DFT results

intermetallic V4WIr5 in P4/mmm, tetragonal; r2SCAN; conventional cell volume (10 atoms): 138.9 Å³